Formula  Space group  Method  Remark  Result
NbS₃  No. 11  r2SCAN+rVV10  -  cell volume V (Z = 2) 145.4 Å³
Sc₂MgO₄  No. 62  DFT (r2SCAN)  -  unit cell volume 304.9 Å³; number of atoms in the cell 28
V₄Si₃Ge  No. 47  DFT (PBEsol)  -  unit cell volume 104.4 Å³; number of atoms in the cell 8
Ni₃Pt₃Co  No. 160  EAM (force field)  -  unit cell volume (hexagonal axes) 265.5 Å³; number of formula units Z 3
Zn2SiGeP3Sb  P1  HISS  -  cell volume V 168.9 Å³; number of formula units Z 1; volume per atom 21.12 Å³
Sr4CoAg3  R-3m  DFT (PBEsol)  not the ground state  conventional cell volume (hexagonal axes, 24 atoms) 641.2 Å³; volume per atom 26.72 Å³
AsS₂  No. 205  DFT (LDA)  -  conventional cell volume (Z = 4) 221.2 Å³
PdF₄  No. 64  DFT (r2SCAN)  -  conventional cell volume (20 atoms) 245.8 Å³